Compound, Space group, Method, Result
defect chalcopyrite Ga2HgTe4, -, DFT (LDA), volume of the conventional unit cell 429.4 Å³; number of atoms in the cell 14; volume per atom 30.67 Å³
AuScP2Se6, No. 163, rev-vdW-DF2, conventional cell volume 479.7 Å³; number of atoms in the cell 20; volume per atom 23.98 Å³
Sn2ZrTiO6, Amm2, DFT-PBE, volume of the unit cell 283.3 Å³; number of formula units Z 2
Ru2ZnSn intermetallic, No. 123, r2SCAN+rVV10, unit cell volume (4 atoms) 58.92 Å³
titanium ruthenium cobalt germanide TiRuCoGe, No. 216, DFT-PBEsol, cell volume V 206.5 Å³; number of formula units Z 4
CsHSe, Ama2, DFT (r2SCAN), volume of the conventional unit cell 404.7 Å³; number of formula units Z 4
Fe6PtPd5 intermetallic, No. 123, DFT-PBE, unit cell volume 166.2 Å³; number of atoms in the cell 12
body-centered cubic Al, -, PET-OMat-S (machine-learned potential), cell volume 34.23 Å³; number of atoms in the cell 2
AuGeAs, No. 156, hybrid DFT (HSE06), conventional cell volume (3 atoms) 57.50 Å³
MoWS2Se2, No. 187, MACE-MPA-0+D3(BJ) (machine-learned potential), cell volume (6 atoms) 114.9 Å³; volume per atom 19.15 Å³
SrRhIr intermetallic, No. 74, DFT (r2SCAN), unit-cell volume 227.8 Å³; number of formula units Z 4
Al4Co4NbTaTi2, No. 8, DFT (r2SCAN), cell volume V 330.6 Å³; number of formula units Z 2
molybdenum iron gallium carbide MoFeGaC, No. 164, DFT-PBEsol, cell volume 93.35 Å³; number of atoms in the cell 8
C4H7BrINO2, No. 9, DFT (r2SCAN), conventional cell volume (Z = 4) 897.7 Å³
CaSbAsO6, P312, DFT-PBEsol, unit cell volume 112.4 Å³; number of atoms in the cell 9
Ga4TeSe3, No. 156, RPBE+D3, conventional cell volume 215.7 Å³; number of formula units Z 1